First-principles data

MgScPt (10-10) (space group P-62m), d_slab = 6.1 Å | r²SCAN+SOC (remark: doubtful: it includes the strain energy of another functional's geometry) | surface formation energy 1.37 J/m^2
Ba2LaS3 (space group P-3m1) | r²SCAN+rVV10 | wavelength of the reflectance dip 540 nm | dip reflectivity R_dip 5 %
amorphous InGaZnO4, F on O's site, mean over sites | r2SCAN (remark: the same calculation in HSE06 failed its lab check; a learned potential made the glass; only 2 of 6 sites gave a value) | ε(+/-) − Ev 2.32 eV
hafnium sesquioxide (space group C2/m), ε_[010] = +0.75%, uniaxial | r2SCAN | V/N 12.9 Å³ per atom
Sr2Au2In (space group C2/c) | r2SCAN | 400–700 nm absorption cross section per volume of a sphere in water in the small-particle limit 34 μm²/μm³ | 700–1350 nm absorption cross section per volume of a sphere in water in the small-particle limit 5.3 μm²/μm³
VRhZn (space group P4/nmm), under biaxial strain of -3% in the (001) plane | optB88-vdW | energy relative to the unstrained structure 17.57 meV/atom | ⟨σ∥⟩ (tension positive) -6.898 GPa
aluminum selenite (space group P63/m), T/K = 600 | r2SCAN | phononic part of the thermal conductivity 2.9 W m⁻¹ K⁻¹ | isotopically pure κph 2.9 W m⁻¹ K⁻¹ | phonon thermal conductivity for a grain size of 100 nm 2.3 W m⁻¹ K⁻¹ | lattice thermal diffusivity 1.0 mm²/s | heat capacity at constant volume (Cv) 2.82 MJ/(m³ K) | heat-capacity-weighted anharmonic phonon linewidth as a percentage of frequency 4.6
SrZnO2 (space group Pna21) | r2SCAN | compression modulus 91 GPa
MoNb2WSe8 (space group Pmm2) | r²SCAN+D3(BJ) | V/N 21.2 Å³ per atom
HfPdZn4 (space group P6/mmm) | r2SCAN | width of the energy range where the principal components of Re ε differ in sign 0.00 eV | ⟨ε2^inter⟩ (800–2500 nm) 40
BaIn2Se4 (space group Fddd), magnesium incorporated on the indium sublattice (Mg_In), Wyck. 32h, x/a = 0.09, y/b = 0.3, z/c = 0.25, allowed chemical potentials that minimize the defect's E_f | r²SCAN+rVV10 with HSE06 band edges (remark: further charges may be stable) | formation energy for EF in the middle of the band gap 0.30 eV
Sr2ZnN2 (space group I4/mmm), antisite nitrogen on the zinc sublattice (N_Zn) | r²SCAN with HSE06 band edges (remark: further charges may be stable) | ε(3+/+) − Ev 0.49 eV | Ec − ε(3+/+) 1.18 eV
Sr2RhCu3Ga4 (space group P-4m2) | r2SCAN | ρ × λ (worst axis) 27.3 ×10⁻¹⁶ Ω m²
hexagonal europium hydroxide | r2SCAN | zz component of the O electric-field-gradient tensor in its principal axis system 12.9 ×10²¹ V/m² | asymmetry parameter of the electric field gradient at O 0.04 | size of the O NMR quadrupolar coupling CQ 7.99 MHz | highest ν_NQR(O) 2.40 MHz | zz component of the H electric-field-gradient tensor in its principal axis system 4.54 ×10²¹ V/m² | asymmetry parameter of the electric field gradient at H 0.01
α-lanthanum sulfide (201), terminated by half a plane of S, with S (out of LaS), half a plane of La, La (out of LaS), half a plane of S and S beneath, from the bulk band edges | r²SCAN+rVV10 | surface electron affinity 3.99 eV
Ra2Pb3O8 (space group C2/m) | r²SCAN shifted to the HSE06 gap | theoretical absorption threshold measured from the band-gap energy 0.55 eV | optical absorption edge at 10 μm⁻¹ (direct transitions only) 3.40 eV | direct absorption coefficient at 589 nm 0.00 per μm | ideal solar conversion efficiency of a 0.5 micron thick PV cell without phonon-assisted absorption 6.4 %
calcium orthogermanate (space group P21/c), T/K = 300 | r2SCAN | lattice thermal conductivity along the a axis within a single 100 nm grain 1.8 W m⁻¹ K⁻¹ | b-axis lattice thermal conductivity of a single 100 nm grain 2.3 W m⁻¹ K⁻¹ | single-grain lattice thermal conductivity κl (c axis, 100 nm grain) 1.9 W m⁻¹ K⁻¹
C5H4N4O (space group P21/c) | r²SCAN+rVV10 shifted to the HSE06 gap | static index of refraction (electronic only) 1.87 | high-frequency relative permittivity 3.48 | index of refraction at 589 nm 1.93 | long-wavelength Δn 0.473 | birefringence at a wavelength of 589 nm 0.541 | Abbe number 18
BaPdPO6 (space group P312) | SevenNet-0 (machine-learned potential) | compression modulus 95 GPa
NiPd2As4 (space group C2/m) | r2SCAN | ρ × λ (worst axis) 18.2 ×10⁻¹⁶ Ω m²
Ca3Al5 (space group Cmcm) | r2SCAN | reflectance at 450 nm 60 % | reflectance at 550 nm 59 % | reflectance at 633 nm 58 % | reflectance at 650 nm 57 %
CaGaAlS4 (space group Cmcm) | PBEsol (remark: without LO-TO splitting) | ω_max(Γ) 460 1/cm
YAlCO (space group R-3m) | rev-vdW-DF2 | D_calc 4.50 g/cc | ΔE vs. competing phases 216 meV/atom
CsBiGeTe3 (space group P21/m) | r²SCAN+rVV10 | dNN(Ge–Te) 2.68 Å | dNN(Bi–Te) 3.06 Å | dNN(Cs–Te) 3.83 Å
Li3PTe4 (space group I-42m) | r2SCAN | lowest ω_opt(Γ) (< 0 if imaginary) 30.66 1/cm | mean electronic dielectric constant ε∞ 6.395 | polarization-averaged long-wavelength refractive index 2.529
BiZnO2F (space group P21/m) | r²SCAN+rVV10 | distance to the convex hull 73 meV/atom | E_coh 3.96 eV atom⁻¹ | D_calc 7.55 g/cc | formation energy per atom including spin-orbit coupling -1.717 eV atom⁻¹
Dy5NiPb3 (space group P63/mcm) | r2SCAN | plasma frequency 2.21 eV | r.m.s. Fermi speed 2.42 ×10⁵ m/s | ρλ 27.3 ×10⁻¹⁶ Ω m² | smallest principal plasma frequency 1.73 eV | highest plasma frequency ωp in any direction 2.95 eV | resistivity–mean free path product along the best axis 17.6 ×10⁻¹⁶ Ω m²
Zr6NiIn2 (space group P-62m) | PBEsol | lowest ω_opt(Γ) (< 0 if imaginary) 69.20 1/cm
(N2H6)(BF4)2 (space group P-1) | r²SCAN+rVV10 | 2p-projected electron count per B site in the occupied bands 0.8 | band center ε_2p − E_VBM of occupied B states -4.04 eV | 2p-projected electron count per N site in the occupied bands 3.7 | band center ε_2p − E_VBM of occupied N states -6.22 eV | 1s-projected electron count per H site in the occupied bands 0.4 | band center ε_1s − E_VBM of occupied H states -6.08 eV
GeSi3O8 (space group P3221), fluorine incorporated on the oxygen sublattice (F_O), Wyckoff position 6c at (0.06, 0.85, 0.56), growth conditions giving the defect its lowest formation energy | r²SCAN with HSE06 band edges (remark: further charges may be stable) | formation energy at the VBM for charge state +1 -2.19 eV | formation energy at the VBM for charge state 0 2.06 eV | formation energy at the VBM for charge state -1 6.27 eV
Tl3Mo10O30 (space group C2/m) | r²SCAN+U | Js 0.019 T
Mg3ZnS4 (space group P-43m) | DD-RSH-CAM with spin-orbit coupling | theoretical bandgap energy 5.09 eV